YPtGa₆ (P4/mmm, #123) was studied in r2SCAN, where its unit cell volume equals 147.0 Å³ and its number of atoms in the cell equals 8.
Within r2SCAN, Mn2Co5SiB2 (P4/mbm) is found to have a volume of the conventional unit cell (Z = 2) of 197.0 Å³.
Mg2TiO4 (P4122) was studied in r2SCANh, where its volume of the conventional unit cell (28 atoms) equals 297.6 Å³ and its volume per atom equals 10.63 Å³.
Within PET-OMat-S (machine-learned potential), cubic perovskite CaSnO3 (Pm-3m) is found to have a unit cell volume (Z = 1) of 67.27 Å³.
Zr₃VIn₂C₂ (P3m1, #156) was studied in optB86b-vdW, where its unit cell volume (Z = 1) equals 135.8 Å³.
NaSc₂BiO₆ (R3, #146) was studied in r2SCAN, where its unit-cell volume (hexagonal axes, 30 atoms) equals 382.0 Å³.
Cu₂CdGeTe₄ (C2, #5) was studied in PBEsol, where its volume of the unit cell equals 450.9 Å³ and its number of formula units Z equals 2.
MnNiSi (Pnma, #62) was studied in r2SCAN, where its volume of the unit cell equals 143.6 Å³, its number of formula units Z equals 4 and its volume per atom equals 11.97 Å³.
Within r2SCAN, InB4P5 (Imm2) is found to have a cell volume (20 atoms) of 277.2 Å³.
Ba₃Pb₂O₇ (I4/mmm, #139) was studied in PET-OMat-S (machine-learned potential), where its cell volume equals 422.5 Å³ and its number of formula units Z equals 2.
Mg2Rh4InGe (P4/mmm) was studied in r2SCAN, where its conventional cell volume equals 117.5 Å³ and its number of formula units Z equals 1.
Within PBEsol, Sc₅AlN₆ (Pmmm, #47) is found to have a cell volume (Z = 1) of 128.7 Å³.
scandium(III) telluride (Sc₂Te₃) (P3̄1c, #163) was studied in r2SCAN, where its unit cell volume (Z = 4) equals 611.4 Å³.
Within PET-MAD-S 1.6 (machine-learned potential), Ta₃PdPt₂ (P4/mmm, #123) is found to have a cell volume (6 atoms) of 96.83 Å³.
Within PBE, W₂Ti (I4/mmm, #139) is found to have a conventional cell volume (6 atoms) of 96.44 Å³.
indium(III) telluride (In₂Te₃) (I4₁md, #109) was studied in PBEsol, where its volume of the unit cell equals 812.8 Å³ and its number of formula units Z equals 4.
Within PET-OMAD-S (machine-learned potential), HfScB4 (P6/mmm) is found to have a volume of the conventional unit cell of 58.72 Å³ and a number of formula units Z of 1.
Within PBEsol, BaPbSe3 (I4/mcm) is found to have a unit-cell volume (20 atoms) of 640.7 Å³.
Within r2SCAN, Ca₂TiO₄ (I4/mmm, #139) is found to have a unit cell volume of 174.4 Å³ and a number of formula units Z of 2.
Within r2SCAN, HfIr3 (Pm-3m) is found to have a cell volume (Z = 1) of 61.26 Å³ and a volume per atom of 15.32 Å³.
Within LDA, AgAlSeS (I212121) is found to have a unit-cell volume of 346.9 Å³ and a number of atoms in the cell of 16.
Within r2SCAN, Zr₂Nb₃Al (P6₃/mmc, #194) is found to have a cell volume (Z = 2) of 235.4 Å³.
Within Stillinger-Weber (force field), CdHgZnTe₃ (P3m1, #156) is found to have a cell volume of 382.2 Å³ and a number of formula units Z of 2.
calcium zirconate (CaZrO₃) (R3̄c, #167) was studied in r2SCAN+rVV10, where its unit cell volume (hexagonal axes) equals 391.8 Å³ and its number of formula units Z equals 6.
InGaP₂ (P3m1, #156) was studied in RPBE, where its unit cell volume equals 97.55 Å³ and its number of formula units Z equals 1.
Li₅Pt (P4/mmm, #123) was studied in PBEsol, where its unit-cell volume (Z = 1) equals 97.81 Å³.
Within r2SCAN, Ir₂Au (I4/mmm, #139) is found to have a cell volume of 92.20 Å³ and a number of atoms in the cell of 6.
Within TM, LaFe₂C₂ (Fmmm, #69) is found to have a unit cell volume of 242.0 Å³ and a number of atoms in the cell of 20.
Mg6IrPd2 (P-3m1) was studied in r2SCAN+SOC, where its unit cell volume (9 atoms) equals 154.1 Å³ and its volume per atom equals 17.13 Å³.
Within PET-MAD-S 1.6+D3(BJ) (machine-learned potential), SrIn2O4 (Fd-3m) is found to have a unit cell volume (Z = 8) of 840.4 Å³.
Within rMS-RPBEl, Au2Pt7 (P-31m) is found to have a unit cell volume of 138.6 Å³, a number of formula units Z of 1 and a volume per atom of 15.40 Å³.
Within PBE, titanium trialuminide (TiAl₃) (P4/mmm, #123) is found to have a unit cell volume of 65.98 Å³, a number of formula units Z of 1 and a volume per atom of 16.49 Å³.